1. NaH$_2$AsO$_4$·H$_2$O (1 0 1) surface (P2$_1$/m, no. 11), top layer half a layer of H, then 2 O: r2SCAN+rVV10 surface energy σ 0.29 J m⁻²
2. Ti3Mo4 (R-3m), (11-20) surface: r²SCAN surface energy σ 2.41 J m⁻²
3. SrZnH4 (I41/a), (001) surface: r²SCAN surface energy σ 0.40 J m⁻²
4. TaVSi (0 0 1) surface (Pnma, no. 62), slab thickness = 15.7 Å: LDA (remark: doubtful: it includes the strain energy of another functional's geometry) surface energy σ 3.29 J m⁻²
5. ScNi$_3$H (0001) surface (P6$_3$/mmc, no. 194), non-spin-polarized: r²SCAN surface energy σ 1.66 J m⁻²
6. Mn3Co4Ge (P4/mmm), (100) surface: r²SCAN surface energy σ 2.22 J m⁻²
7. Mg$_3$CdSe$_4$ (2 1 0) surface (P$\bar{4}$3m, no. 215), top layer half a layer of MgCd, then 2 Se: r2SCAN+rVV10 surface energy σ 0.81 J m⁻²
8. Sc2TiC2 (P-3m1), (0001) surface: r²SCAN surface energy σ 1.12 J m⁻²
9. Ta2GaC MAX phase (P63/mmc), (10-11) surface: r²SCAN surface energy σ 2.33 J m⁻²
10. Cu$_2$HgSiSe$_4$ (1 0 1) surface (I$\bar{4}$2m, no. 121): r2SCAN+rVV10 surface energy σ 0.52 J m⁻²
11. Cu$_3$Be$_8$Zn (10$\bar{1}$1) surface (R3m, no. 160): r²SCAN surface energy σ 2.23 J m⁻²
12. LaYSe$_2$F$_2$ (01$\bar{1}$2) surface (R$\bar{3}$m, no. 166): r2SCAN+rVV10 surface energy σ 0.64 J m⁻²
13. BaZnO$_2$ (barium zincate) (P3$_1$21, no. 152), (10$\bar{1}$0) face: GGA-PBEsol surface energy σ 0.91 J m⁻²
14. Ca3Zn8 (Immm), (100) surface, ending in Ca3Zn8 over Ca3Zn8: r²SCAN surface energy σ 0.86 J m⁻²
15. NaZnAsO4 (I-4), (100) surface, 10.2 Å film: GGA-PBEsol surface energy σ 0.57 J m⁻²
16. AlP (aluminum phosphide) (P6$_3$mc, no. 186), (10$\bar{1}$6) face: r2SCAN+rVV10 surface energy σ 1.33 J m⁻²